DFT results

At the Boltzmann equation in PBEsol level, Mg2CdSe3 (No. 9) (temperature: 300) shows a mean lattice thermal conductivity at 300 K by the Boltzmann equation in PBEsol of 4.65 W/(m K), a lattice thermal conductivity in its worst direction at 300 K by the Boltzmann equation in PBEsol of 4.35 W/(m K), a ratio of the best direction's lattice thermal conductivity to the worst's at 300 K by the Boltzmann equation in PBEsol of 1.15 and a mean width of the phonons, as a share of their frequency, at 300 K by the Boltzmann equation in PBEsol of 1.20 %.